Calculated properties

When MgAlCrS<sub>4</sub> [Imma] is calculated with r2SCAN, the unit cell volume (28 atoms) is 527.2 Å³.
We ran r2SCAN on CsRbK<sub>2</sub>Zn<sub>2</sub>O<sub>4</sub> [Amm2] and found that its unit cell volume (20 atoms) is 454.8 Å³ and its volume per atom is 22.74 Å³.